{"compound": "W2SeS3", "space_group": "Pm", "system": "interstitial H", "method": "r²SCAN+rVV10 with HSE06 band edges", "ε(0/+) − Ev [eV]": 1.05, "Ec − ε(0/+) [eV]": 0.48, "ε(-/0) − Ev [eV]": 1.29, "Ec − ε(-/0) [eV]": 0.25}
{"compound": "triclinic Co4Al11", "space_group": "P-1, no. 2", "method": "r²SCAN", "CIELAB lightness": 76, "colour parameter a*": 1, "color parameter b*": 0.00, "CIELAB chroma": 1}